Computed values

- GeN4Si2 [I-42d]: DFT-PBE unit cell volume 292.4 Å³, number of formula units Z 4, volume per atom 10.44 Å³
- C5Nb2Si3 [R3m]: DFT (LDA) unit cell volume (hexagonal axes) 348.6 Å³, number of formula units Z 3
- TlPbClI2 [P4/mmm]: DFT-PBEsol unit cell volume 212.1 Å³, number of atoms in the cell 5
- In4GaBN6 [Cm]: GFN1-xTB (tight binding) unit cell volume (Z = 2) 338.1 Å³
- AlIn3N2As2 [Pm]: DFT-PBEsol unit cell volume (8 atoms) 151.2 Å³
- L12 Rh3Ta [Pm-3m]: DFT-PBE unit cell volume (4 atoms) 58.95 Å³
- KLi2SeCl [I4mm]: PET-OMAD-S (machine-learned potential) unit cell volume (Z = 2) 225.6 Å³
- Ba8PbGe7O24 [P1]: DFT-HSE06 unit cell volume 699.2 Å³, number of formula units Z 1, volume per atom 17.48 Å³
- Ba2GeS4 [P21/m]: DFT-r2SCAN unit cell volume (Z = 2) 392.8 Å³
- L21 Co2MnSi: DFT-PBE unit cell volume (16 atoms) 178.2 Å³
- Ge3Si4Sn [Cm]: PET-MAD-S 1.6 (machine-learned potential) unit cell volume (16 atoms) 364.2 Å³
- CNZr3 [R-3]: DFT-PBEsol unit cell volume (hexagonal axes) 437.2 Å³, number of atoms in the cell 30
- HfPb2Se4 [I4/mmm]: r²SCAN+SOC unit cell volume (Z = 2) 405.7 Å³, volume per atom 28.98 Å³
- alpha-BaZrP2O8 [C2/m]: DFT (LDA) unit cell volume 346.0 Å³, number of atoms in the cell 24
- diamond cubic Si [Fd-3m]: Tersoff (force field) unit cell volume (8 atoms) 160.3 Å³
- TaSeBr [C2/m]: r²SCAN+rVV10 unit cell volume 281.4 Å³, number of atoms in the cell 12, volume per atom 23.45 Å³